Computed values

Q: What does DFT (LDA) give for C18Br6 in No. 43 (at 1.5 GPa)?
A: The computed minimum direct energy gap is 1.288 eV.

Task: estimate the DD-PBE0 result for CsKLi2ZrSe4 in No. 3 (uniaxial [100] strain of -3%, laterally clamped).
Answer: computed minimum direct energy gap 4.160 eV

Q: What does DFT (LDA) give for CsNO3 in No. 155?
A: The computed minimum direct energy gap is 3.182 eV.

Task: estimate the ωB97X result for Zn2Hg2SSe3 in P3m1.
Answer: computed minimum direct energy gap 5.098 eV

Task: estimate the hybrid DFT (HSE06) result for cassiterite (SnO2) (uniaxially strained by +0.8% along [110]).
Answer: computed minimum direct energy gap 2.880 eV, strain energy 0.877 meV/atom and uniaxial stress (+ tensile, − compressive) 2.840 GPa
When unstrained SnO2 (P42/mnm) is measured, the band gap is 3.6 eV (0 K).

Q: What does hybrid DFT (HSE06) give for Hg3PbS2Se2 in Cmm2?
A: The computed minimum direct energy gap is 1.478 eV and the median of the energy distribution of optical transitions is 4.370 eV.

Task: estimate the B1WC result for YAuTe2 in No. 164 (in the YAgTe2 lattice).
Answer: computed minimum direct energy gap 1.379 eV

Task: estimate the HSEsol result for BaCaAl4Se4Te4 in No. 21.
Answer: computed minimum direct energy gap 3.255 eV

Q: What does hybrid DFT (HSE06) give for CsLiSe in No. 131?
A: The computed minimum direct energy gap is 2.172 eV and the hole conductivity effective mass (directional harmonic mean) is 1.669 mₑ.

Q: What does DD-RSH-CAM give for Sr2SeI2 in No. 166?
A: The computed minimum direct energy gap is 5.402 eV.

Q: What does hybrid DFT (HSE06) give for sphalerite-type CdSe (uniaxially strained by +1.5% along [111])?
A: The computed minimum direct energy gap is 1.459 eV.
In the lab, unstrained CdSe (zincblende, F-43m) shows a band gap of 1.7 eV (300 K).

Q: What does hybrid DFT (HSE06) give for Mg5ZnO6 in P-4m2 (at 3 GPa)?
A: The computed minimum direct energy gap is 4.021 eV.

Q: What does r²SCAN+D4 give for In2Ga2Se5Te in Cm?
A: The computed minimum direct energy gap is 0.580 eV.

Q: What does hybrid DFT (HSE06) give for LuSb2O4Cl in No. 123?
A: The computed minimum direct energy gap is 2.419 eV.

Q: What does mBJ give for YZrNO2 in No. 24?
A: The computed minimum direct energy gap is 3.618 eV.

Task: estimate the hybrid DFT (HSE06) result for Au2InScSe3S in No. 1.
Answer: computed minimum direct energy gap 1.968 eV

Q: What does PBEsol0 give for MgAg2SnS4 in No. 121?
A: The computed minimum direct energy gap is 2.219 eV.

Task: estimate the CAM-B3LYP result for Sc4La3BiO12 in P1 (+2% biaxial strain in the (001) plane, other dimensions held).
Answer: computed minimum direct energy gap 7.718 eV

Task: estimate the HSE06+D3(BJ) result for ZrSn2S6 in P-3m1 (on the lattice of ZrSn2Se6).
Answer: computed minimum direct energy gap 2.368 eV

Task: estimate the hybrid DFT (HSE06) result for Sr4SbTe2Cl in No. 139 (+2.4% isotropic strain within the (100) plane).
Answer: computed minimum direct energy gap 1.901 eV